{"compound": "Zr0.9La0.1O1.95/4H-SiC gate stack", "method": "dielectric-dependent PBE0", "remark": "a learned potential made the glass", "theoretical insulator gap [eV]": 5.563}
{"compound": "amorphous Ge0.8Mg0.2O1.8 on 4H-SiC", "method": "dielectric-dependent PBE0", "remark": "a learned potential made the glass", "theoretical insulator gap [eV]": 6.086}
{"compound": "B0.6Si0.4O1.7/monolayer MoS2 gate stack", "method": "dielectric-dependent PBE0", "remark": "a learned potential made the glass; this method failed its lab check", "theoretical insulator gap [eV]": 10.489}
{"compound": "Ho2O3/Ge7Sn gate stack", "method": "dielectric-dependent PBE0", "remark": "a learned potential made the glass; this method failed its lab check; 4f levels left out", "theoretical insulator gap [eV]": 5.244}